DFT results

tetragonal N2Pa2Po (I4/mmm) by r2SCAN → volume of the unit cell 204.2 Å³, number of formula units Z 2, volume per atom 20.42 Å³
tetragonal CsF4In (P4/mbm) by r2SCAN → unit cell volume (Z = 2) 223.2 Å³, volume per atom 18.60 Å³
InCuSnBi (P3m1) by rev-vdW-DF2 → volume of the conventional unit cell (4 atoms) 105.7 Å³
Gd3TlC (Pm-3m) by r2SCAN → unit cell volume (5 atoms) 123.0 Å³, volume per atom 24.59 Å³